Computed values

r²SCAN gives Rb3Au7 (space group Cmmm) a ⟨q_Bader⟩(Rb) of 0.78 e and a ⟨q_Bader⟩(Au) of -0.33 e.